At the DFT (PBEsol) level, Zr₄Lu₃LaO₁₄ (space group R-3m, No. 166) shows a unit-cell volume (hexagonal axes) of 856.1 Å³, a number of formula units Z of 3 and a volume per atom of 12.97 Å³.
At the MS-PBEl level, Nb6C (space group P-31m) shows a unit-cell volume (Z = 1) of 117.1 Å³.
According to PET-OMAD-S (machine-learned potential), Nb₃Si₂ (space group P4/mbm, No. 127) has a unit-cell volume of 155.9 Å³ and a number of atoms in the cell of 10.
At the vdW-DF-cx level, Ta₃SeS₈ (space group P2₁/m, No. 11) shows a unit-cell volume of 436.6 Å³ and a number of formula units Z of 2.
At the DFT (r2SCAN) level, ZnAu₂Ba₅ (space group I4/mcm, No. 140) shows a unit-cell volume (Z = 4) of 1273 Å³.
At the DFT (PBEsol) level, ZnTe (space group P6₄22, No. 181) shows a unit-cell volume (Z = 3) of 150.7 Å³.
According to PET-OMat-S (machine-learned potential), Cu₄AuHf (space group F-43m, No. 216) has a unit-cell volume of 332.8 Å³, a number of formula units Z of 4 and a volume per atom of 13.87 Å³.
According to PBE+D3(BJ), InTe (space group C2/m) has a unit-cell volume of 244.1 Å³ and a number of formula units Z of 4.